{"compound": "rhombohedral SnS2", "space_group": "R-3m", "method": "r2SCAN+SOC", "valence-band spin splitting [meV]": 0.00, "valence-band linear Rashba/Dresselhaus spin-splitting coefficient [eV Å]": 0.00, "spin-orbit-induced spin splitting in the conduction band [meV]": 0.00, "conduction-band spin-splitting coefficient α [eV Å]": 0.00}
{"compound": "orthorhombic SrCa2Zn2", "space_group": "Cmmm", "method": "DFT (r2SCAN)", "mean atoms-in-molecules (AIM) basin volume for Sr [Å^3]": 32.2, "mean atoms-in-molecules (AIM) basin volume for Ca [Å^3]": 22.6, "mean atoms-in-molecules (AIM) basin volume for Zn [Å^3]": 37.4}